DFT results

monoclinic Na2 O11 Ti5 (C2/m) by PBEsol -> unit cell volume 854.6 Å³, number of atoms in the cell 72, volume per atom 11.87 Å³
hexagonal Ca1 Ga1 Sn1 (P63/mmc) by r2SCAN -> conventional cell volume 307.0 Å³, number of atoms in the cell 12, volume per atom 25.58 Å³